First-principles data

Calculations on P3121 IrGe4(0001) on Fm-3m Ag(111) with r²SCAN+rVV10 yield a d_min (film–substrate) of 2.46 angstrom and a CPD of 0.242 eV.
Calculations on P42/mnm GeO2(100) on Pn-3m Cu2O(110) with r²SCAN+rVV10 yield a d_min (film–substrate) of 1.86 angstrom.
Calculations on Sc5Si3(10-10)/BaSnO3(110) with r²SCAN+rVV10 yield a d_min (film–substrate) of 1.98 angstrom and a potential step due to the interface dipole of -1.36 eV.
Calculations on VRh3(110)/InNbO4(110) with r²SCAN+rVV10 yield a d_min (film–substrate) of 1.71 angstrom and a potential step due to the interface dipole of -0.226 eV.
With r²SCAN+rVV10, we obtain for hexagonal C(0001)/SiC(110) (F-43m) a d_min (film–substrate) of 3.30 angstrom and a potential step due to the interface dipole of -0.76 eV.
Calculations on AlGaAs2(001) [zincblende (100)]/PtP2(100) with r²SCAN+rVV10 yield a d_min (film–substrate) of 2.35 angstrom.
With r²SCAN+rVV10, we obtain for Im-3m Li(100) on I41md NbAs(001), fit 2 a d_min (film–substrate) of 2.48 angstrom.
With r²SCAN+rVV10, we obtain for Ta(100)/Ba2HfS4(001) a d_min (film–substrate) of 2.45 angstrom and a potential step due to the interface dipole of 1.71 eV.
With r²SCAN+rVV10, we obtain for Im-3m Cr(110) on Cmc21 Si2N2O(110) a d_min (film–substrate) of 1.98 angstrom and a potential step due to the interface dipole of -0.29 eV.
With r²SCAN+rVV10, we obtain for Ti2AlN(0001)/4H SiC(0001)A, fit 2 a d_min (film–substrate) of 2.19 angstrom.
Calculations on tetragonal YSi2(001)/TmOI(001) with r²SCAN+rVV10 yield a d_min (film–substrate) of 3.91 angstrom and a potential step due to the interface dipole of 0.46 eV.
With r²SCAN+rVV10, we obtain for Fm-3m LaSe(100) on P2/c MgWO4(010) a d_min (film–substrate) of 2.35 angstrom and a potential step due to the interface dipole of -1.23 eV.